Simulation summary

Compound; Space group; Functional; E_above_hull [meV/atom]; Crystal binding energy relative to isolated atoms [eV atom⁻¹]; D(E_F) [per eV per atom]; Sommerfeld parameter γ from the bare DOS at E_F [mJ/(mol K²)]; D_calc [g/cm^3]; DFT+SOC formation energy [eV atom⁻¹]
Hf5Ga2Sb; I4/mcm; r²SCAN; 36; 5.53; 0.86; 16.24; 12; -0.526